Calculated properties

r²SCAN+rVV10 gives Ba2Sc2P2O (space group I4/mmm) a bulk modulus of 36 GPa.

r²SCAN predicts that Mg9InSn2 (space group P4/mmm) has an unscreened intraband plasma energy of 6.55 eV, a smallest eigenvalue of the unscreened plasma frequency tensor of 6.23 eV, a lowest bulk plasmon energy of 12.09 eV, a localised surface plasmon Q factor (−ε_1/ε_2) for 633 nm light of 0.60, a solar absorptance at zero transmittance of 25 % and a visible light transmittance of a 10 nm film of 13 %.